Calculated properties

According to r2SCAN+rVV10, CaPO3F·2H2O (P-1, triclinic) has a highest mode slope of -17.9 cm-1/GPa, a highest mode Gruneisen parameter of -0.21 and a bulk modulus of 44 GPa.